DFT results

Compound; Space group; Theory; Result
Co-Ru-Au compound CoRuAu; No. 156; r²SCAN; "crystal density 13.88 g/cm³; energy relative to competing phases 200 meV per atom; crystal binding energy relative to isolated atoms 4.61 eV/atom; DOS at the Fermi level 0.84 per eV per atom"
Ba-Ca-Zn compound BaCa3Zn2; No. 99; HSE06; average volume per atom 34.1 Å3/atom